Calculated properties

* Pu2RuSi3 in Fmmm: r²SCAN density 9.65 g/cc, decomposition energy (negative if stable) 130 meV per atom, energy of cohesion 5.08 eV atom⁻¹, N(E$_F$) 1.03 per eV per atom
* PrSi$_2$ in I4$_1$/amd: GGA-PBE density 5.16 g/cc, decomposition energy (negative if stable) 8 meV per atom, N(E$_F$) 0.52 per eV per atom; vs lab value: density = 5.46 g/cm³ (tetragonal, 298 K)